Computed values

monoclinic Sr2AlSi2 (C2/m) | r2SCAN meta-GGA | unit cell volume: 524.4 Å³ | number of formula units Z: 4
hexagonal ScCuSn (P63mc) | DFT (PBEsol) | unit cell volume (Z = 2): 111.2 Å³ | volume per atom: 18.53 Å³
Co6PdGaN2 (P4/mmm) | MACE-MPA-0 (machine-learned potential) | unit-cell volume: 104.7 Å³ | number of formula units Z: 1
monoclinic K2CdSbH (P21/m) | r2SCAN meta-GGA | volume of the unit cell (10 atoms): 289.9 Å³
cubic Cs2LiSbCl6 (Fm-3m) | optB88-vdW | unit cell volume (Z = 4): 1162 Å³
orthorhombic Pb5MnSb2O11 (Cmcm) | r²SCAN+U | unit cell volume: 1157 Å³ | number of formula units Z: 4 | volume per atom: 15.23 Å³
tetragonal V2CrMo3Mn6 (I4mm) | SevenNet-l3i5 (machine-learned potential) | unit cell volume (24 atoms): 295.9 Å³
trigonal Mg2Co2Nb2O9 (P-3c1) | PBE+U | conventional cell volume (Z = 2): 335.1 Å³ | volume per atom: 11.17 Å³
tetragonal MgZnTe2 (P-4m2) | r²SCAN+rVV10 | unit cell volume: 122.8 Å³ | number of formula units Z: 1
MnFeNi6 (P4/mmm) | DFT (PBEsol) | cell volume (Z = 2): 171.5 Å³ | volume per atom: 10.72 Å³
rhombohedral In5Ga2As3Sb4 (R3m) | PET-MAD-S 1.6 (machine-learned potential) | unit cell volume (hexagonal axes): 1279 Å³ | number of formula units Z: 3 | volume per atom: 30.44 Å³
hexagonal CsDyS2 (P63/mmc) | r²SCAN+rVV10 | volume of the conventional unit cell: 227.5 Å³ | number of formula units Z: 2
BaIr2Ga2 (P4/nmm) | r2SCAN meta-GGA | volume of the unit cell (Z = 2): 201.1 Å³
tetragonal Zn2PAt (I-42d) | HSE06 hybrid DFT | volume of the unit cell (Z = 4): 434.2 Å³
MgNiMoO(PO4)2 (Pnma) | r²SCAN+U | unit cell volume: 667.0 Å³ | number of formula units Z: 4 | volume per atom: 11.91 Å³
orthorhombic SiC (Ama2) | DFT (PBEsol) | cell volume: 177.1 Å³ | number of atoms in the cell: 16